{"compound": "AlB2As3", "space_group": "P-6m2", "method": "PBE+D3(BJ)", "unit cell volume [Å³]": 211.1, "number of atoms in the cell": 12}
{"compound": "HgSb2Se2Cl2", "space_group": "C2/m", "method": "PET-OMAD-S+D3(BJ) (machine-learned potential)", "unit cell volume (14 atoms) [Å³]": 353.6, "volume per atom [Å³]": 25.26}
{"compound": "Ru2Co8In5Ga", "space_group": "I4/mmm", "method": "SevenNet-0 (machine-learned potential)", "unit cell volume [Å³]": 461.0, "number of atoms in the cell": 32}
{"compound": "palladium silicide (Pd2Si)", "space_group": "P-62m", "method": "BEEF-vdW", "unit cell volume [Å³]": 131.5, "number of atoms in the cell": 9}